Calculated properties

HSE run on monoclinic ScSbSe3 [P21/m, #11] finished: calculated Eg (direct) = 1.49 eV